Simulation summary

Task: estimate the r2SCAN+rVV10 result for SrZnI₄ (strontium zinc iodide) in No. 121.
Answer: volume 39.3 Å³/atom